Calculated properties

ZnSc2Se4 (space group Fd-3m)
functional: r2SCAN+rVV10
volume of the conventional unit cell: 1315 Å³
number of atoms in the cell: 56
volume per atom: 23.48 Å³

ScGa3O6 (space group R3)
functional: GFN1-xTB (tight binding)
volume of the conventional unit cell (hexagonal axes, 30 atoms): 302.3 Å³
volume per atom: 10.08 Å³

KCr2F6 (space group P-1)
functional: r2SCAN+U
volume of the conventional unit cell (18 atoms): 267.5 Å³

Ga4Bi3Sb (space group P-43m)
functional: DFT-PBEsol
volume of the conventional unit cell: 247.1 Å³
number of formula units Z: 1